AlPdFe2C [#123]
functional: HSE06
remark: doubtful
cell volume: 61.32 Å³
number of atoms in the cell: 5

Ca6La [#148]
functional: PET-OMat-S (machine-learned potential)
cell volume (hexagonal axes, Z = 3): 860.1 Å³
volume per atom: 40.95 Å³

ZnMn6Ge [#187]
functional: PBEsol
cell volume (Z = 1): 89.76 Å³
volume per atom: 11.22 Å³

Mg3Zn2Se5 [Immm]
functional: PBE+D3(BJ)
cell volume (20 atoms): 390.9 Å³